DFT results

DFT (r2SCAN) run on orthorhombic Cs₂Te₂O₅ [Imm2, #44] finished: volume = 22.5 Å³/atom
PET-OMAD-S (machine-learned potential) run on monoclinic TlBiSe₂ [C2/m, #12] finished: volume = 28.6 Å³/atom
DFT (LDA) run on NiSO, atomically thin sheet, 2L, θ = 180°, O atop O (remark: doubtful) finished: work function = 5.45 eV
DFT-PBEsol run on rhombohedral NaCo(CO₃)₂ [R-3, #148] finished: volume = 9.7 Å³/atom
DFT (r2SCAN) run on tetragonal SrRh₂Ga₂ [I4/mmm, #139] finished: phonon-limited resistivity at 300 K = 31.2 μΩ cm
DFT (r2SCAN) run on rhombohedral Li₅Ca₂Zr₃N₇ [R3m, #160] finished: density = 4.28 g/cm³, energy above competing phases = 24 meV/atom, cohesive energy = 4.99 eV/atom
PET-OMat-S (machine-learned potential) run on cubic Co₂P [Fm-3m, #225], biaxially strained by +2.25% in the (001) plane, cell otherwise fixed finished: lowest optical phonon at the zone centre (negative if imaginary) = 258.5 cm⁻¹
DFT-PBE run on LuBi2O4I [P4/mmm] finished: density = 8.71 g/cm³, energy above competing phases = -18 meV/atom, cohesive energy = 4.75 eV/atom
DFT-PBE run on tetragonal InPO₄ [I-4, #82] finished: energy of formation = -1.94 eV/atom
HSE06+D3 run on monoclinic Na₂TiSe₃ [C2/m, #12] finished: net moment = 0.00 μB/atom
r²SCAN+rVV10 run on rhombohedral CaUO₄ [R-3m, #166] finished: volume = 12.6 Å³/atom
optB86b-vdW run on rock-salt SrS [Fm-3m, #225], +1% [001] uniaxial strain finished: hole mass (harmonic mean over directions) = 0.523 m_e, energy relative to the unstrained cell = 0.912 meV/atom, uniaxial stress, positive in tension = 1.133 GPa
r²SCAN+rVV10 run on rhombohedral LiLuS₂ [R-3m, #166] finished: volume = 19.1 Å³/atom
PET-OMat-S (machine-learned potential) run on rhombohedral TaVMoC₂ [R3m, #160] finished: bulk modulus = 256 GPa
r²SCAN+D3(BJ) run on rhombohedral SbBr₃ [R-3, #148], atomically thin sheet, 4-layer stack finished: cleavage energy = 0.16 J/m2
PET-OMAD-S (machine-learned potential) run on tetragonal KCu₂Se₂ [I4/mmm, #139] finished: bulk modulus = 38 GPa